First-principles data

formula & symmetry & theory & result \\
\hline
Mg$_2$HgCdSe$_4$ (magnesium mercury cadmium selenide) & P3m1 & PBEsol+D3 & unit cell volume (8 atoms) 216.6 Å³ \\
HfZr$_2$N$_3$ (hafnium zirconium nitride) & P-3m1 & GGA-PBEsol & unit cell volume 69.91 Å³; number of formula units Z 1; volume per atom 11.65 Å³ \\